Computed values

1. MgPd₈ (I4/mmm): DFT (r2SCAN) unscreened Drude plasma energy 5.54 eV, smallest principal Drude plasma energy ħω_p 5.46 eV, lowest-energy plasmon 7.45 eV, −ε_1/ε_2 at 633 nm 0.74, absorptance averaged over the solar spectrum in the opaque limit 28 %, fraction of daylight transmitted by a 10-nm-thick film 24 %